Calculated properties

At the r2SCAN+rVV10 level, tetragonal Ni₆AgAuZn₄ [No. 139] (in the Pd₆AgAuZn₄ lattice) shows an electronic DOS in a window of about ±0.4 eV centered on the Fermi energy of 0.762 states/eV per atom.

At the r2SCAN+SOC level, Sc_Ag in L12 Pt₃Ag (1/8 substitution) shows an electronic DOS in a window of about ±0.4 eV centered on the Fermi energy of 0.831 states/eV per atom.

At the HISS level, Sc4SbTe3 [Pmm2] shows an electronic DOS in a window of about ±0.4 eV centered on the Fermi energy of 0.395 states/eV per atom.

According to HSE06, trigonal PbSnS₂ [No. 156] has an electronic DOS in a window of about ±0.4 eV centered on the Fermi energy of 0.012 states/eV per atom.

According to r2SCAN+D3(BJ)-ATM, I_Se (site 6 of 6) in trigonal Hf₄SSe₆Te [No. 156] (1/24 substitution) has an electronic DOS in a window of about ±0.4 eV centered on the Fermi energy of 0.211 states/eV per atom.

According to HSE06, cubic Cr₃Cu [No. 223] has an electronic DOS in a window of about ±0.4 eV centered on the Fermi energy of 0.693 states/eV per atom.

According to MS-PBEl, trigonal Ti₆Ta₂Mo [No. 147] has an electronic DOS in a window of about ±0.4 eV centered on the Fermi energy of 1.101 states/eV per atom.

At the HSE12s level, orthorhombic BaCu₂P₄ [No. 70] shows an electronic DOS in a window of about ±0.4 eV centered on the Fermi energy of 0.070 states/eV per atom.

According to MS-PBEl, orthorhombic Ir₆Zn₃Al₂Ga [No. 71] has an electronic DOS in a window of about ±0.4 eV centered on the Fermi energy of 0.324 states/eV per atom.

According to optB88-vdW, orthorhombic Sr₁₂Ag₂AlIn [No. 65] has an electronic DOS in a window of about ±0.4 eV centered on the Fermi energy of 0.916 states/eV per atom.

According to HSE06, orthorhombic BaCa₃Sn₂Bi₂ [No. 69] has an electronic DOS in a window of about ±0.4 eV centered on the Fermi energy of 0.404 states/eV per atom and a maximum zone-centre phonon frequency ω_max of the modelled cell of 171.4 cm⁻¹.

At the HSE06 level, Mn_Hf in rhombohedral Hf₂GaAl₃ [No. 166] (1/8 substitution) shows an electronic DOS in a window of about ±0.4 eV centered on the Fermi energy of 0.269 states/eV per atom, an electron spin polarization in an energy window around E_F of 9.04 %, a net spin magnetisation per cell of 2.993 μ_B and a largest on-site spin moment of 4.234 μ_B.

At the PBEsol level, Ta4W5 [I4/mmm] shows an electronic DOS in a window of about ±0.4 eV centered on the Fermi energy of 0.648 states/eV per atom.

At the LDA level, rhombohedral Ge₇Si₆C [No. 160] (at 12 GPa) shows an electronic DOS in a window of about ±0.4 eV centered on the Fermi energy of 0.083 states/eV per atom.

According to PBEsol, Ag3AuSe2 [R32] has an electronic DOS in a window of about ±0.4 eV centered on the Fermi energy of 0.096 states/eV per atom.

According to vdW-DF-cx, Ni_Si in Cr3Si-type Mo₃Si (1/8 substitution) has an electronic DOS in a window of about ±0.4 eV centered on the Fermi energy of 0.501 states/eV per atom.

At the HSE06 level, Nᵢ⁰ in rhombohedral Ni₄Ga₃Ge [No. 146] (32 atoms/cell) shows an electronic DOS in a window of about ±0.4 eV centered on the Fermi energy of 0.225 states/eV per atom.

At the PBEsol level, Sn_Hf⁰ in orthorhombic HfSnS₂Te₂ [No. 74] (24 atoms/cell) shows an electronic DOS in a window of about ±0.4 eV centered on the Fermi energy of 0.337 states/eV per atom.

At the rev-vdW-DF2 level, a neutral Ca interstitial in Ca2Ir4ZnP3 [P-4m2] (30-atom cell) shows an electronic DOS in a window of about ±0.4 eV centered on the Fermi energy of 0.370 states/eV per atom.

At the PBEsol level, TiWCo5IrAl4 [Pmmm] shows an electronic DOS in a window of about ±0.4 eV centered on the Fermi energy of 0.636 states/eV per atom, an electron spin polarization in an energy window around E_F of 3.60 % and a largest on-site spin moment of 0.792 μ_B.

At the WC level, SrCa2Ni9 [R-3m] (remark: doubtful: the average over energy may be far from the value at the Fermi level itself, and can even change the other way) shows an electronic DOS in a window of about ±0.4 eV centered on the Fermi energy of 1.138 states/eV per atom.

According to HSE06, monoclinic Ni₅Co₂Pt₄ [No. 8] has an electronic DOS in a window of about ±0.4 eV centered on the Fermi energy of 0.345 states/eV per atom, an electron spin polarization in an energy window around E_F of -39.81 % and a largest on-site spin moment of 2.308 μ_B.

At the HSEsol level, Hf_Pd in cubic PdSe₂ [No. 205] (1/8 substitution) shows an electronic DOS in a window of about ±0.4 eV centered on the Fermi energy of 0.467 states/eV per atom.

According to r2SCAN+rVV10+SOC, trigonal Hf₅TiC₃N₃ [No. 156] has an electronic DOS in a window of about ±0.4 eV centered on the Fermi energy of 0.242 states/eV per atom.